First-principles data

| Compound | Symmetry | System | Method | Remark | Result |
|---|---|---|---|---|---|
| lanthanum oxyorthosilicate | C2/c, #15 | (001) slab | r2SCAN+rVV10 | - | surface energy 1.15 J m⁻² |
| CdIn2GeN4 | I-42m, #121 | T/K = 300 | r2SCAN | - | κL ∥ a (within one 100 nm grain) 13 W/(m·K); lattice thermal conductivity κL of an individual 100 nm crystallite along the b axis 13 W/(m·K); κL along c in a single 100 nm grain 11 W/(m·K) |
| YAuTe2 | Cm, #8 | - | r2SCAN+rVV10 and r2SCAN | - | max. longitudinal piezo coefficient e 0.92 C m⁻²; magnitude of the hydrostatic piezoelectric coefficient dh 20.2 pC/N; (k_t²)_max 9.8 % |
| LuMnO3 | Pnma | - | r2SCAN+U | - | first moment of the normalized lutetium partial phonon density of states 126 1/cm; first moment of the normalized manganese partial phonon density of states 293 1/cm; first moment of the normalized oxygen partial phonon density of states 423 1/cm |
| InScAl3Sb5 | Imm2 | - | PBEsol | - | K0 49 GPa |
| FeAl2 | Fd-3m, #227 | - | r2SCAN | - | imaginary part of the interband dielectric function at 0.5 eV 35; imaginary part of the interband dielectric function at 0.75 eV 35; imaginary part of the interband dielectric function at 1 eV 35; imaginary part of the interband dielectric function at 1.25 eV 41; imaginary part of the interband dielectric function at 1.5 eV 30; imaginary part of the interband dielectric function at 2 eV 25 |
| Y2OS2 | P2_1/c, #14 | missing O atom | HSE06 | further charges may be stable | transition level ε(+2/+1) measured from the VBM 1.81 eV; transition level ε(+2/+1) measured down from the CBM 1.77 eV; transition level ε(+1/0) measured from the VBM 2.60 eV; transition level ε(+1/0) measured down from the CBM 0.98 eV |
| Y6BiSb3Te2 | C2/m, #12 | - | r2SCAN+rVV10 | - | orbital-resolved DOS at EF for Te 5p (eV⁻¹ per Te atom) 0.069 |